First-principles data

We ran DFT-r2SCAN on Mg4Cd2Te5Se (space group P1) and found that its avg. distance from Se to its 4 NNs is 2.648 angstrom.
When Zn7SeS5Te (space group Cm) is calculated with DFT-HSE06, the avg. distance from Se to its 4 NNs is 2.463 angstrom and the avg. distance from S to its 4 NNs is 2.366 angstrom.